Calculated properties

We ran r²SCAN with independent particles and HSE06's gap on chalcopyrite LiAlTe<sub>2</sub> and found that its Abbe number is 11.6, its spread of the onset of absorption between polarisations is 0.15 eV and its electronic permittivity by independent particles is 5.71.